{"compound": "LiV(HAsO4)(AsO4)", "space_group": "Pc", "system": "element: O", "method": "harmonic phonons (r2SCAN+U, with PBEsol+U's Born charges)", "lowest optical phonon at Γ (negative if imaginary) by r2SCAN+U [cm⁻¹]": 70, "highest phonon at Γ without the LO shift by r2SCAN+U [cm⁻¹]": 2575, "lowest phonon among the waves that double the cell (negative if imaginary) by r2SCAN+U [cm⁻¹]": 41, "most imaginary phonon (negative, or 0 if there is none) by r2SCAN+U [cm⁻¹]": 0, "top of the phonon spectrum by r2SCAN+U [cm⁻¹]": 2665, "mean phonon frequency by r2SCAN+U [cm⁻¹]": 502}